We ran spin-polarised G₀W₀@HSE06 (with PBEsol+U's spin-orbit coupling added) on Ba3Mn2O8 (barium hypomanganate) (R-3m) and found that its conduction band edge spin splitting (HSE06+G0W0 with SOC) is 0.00 eV, its QP band gap E_g (G0W0/HSE06, with SOC) is 4.15 eV and its separation between the CBM and the lowest empty d state in spin-orbit-corrected one-shot GW starting from HSE06 is 0.00 eV. We ran spin-polarised G₀W₀@HSE06 (with r2SCAN+U's spin-orbit coupling added) on CdNi2O4 (I41/amd) and found that its conduction band edge spin splitting (HSE06+G0W0 with SOC) is 0.51 eV, its QP band gap E_g (G0W0/HSE06, with SOC) is 1.86 eV and its separation between the CBM and the lowest empty d state in spin-orbit-corrected one-shot GW starting from HSE06 is 0.00 eV.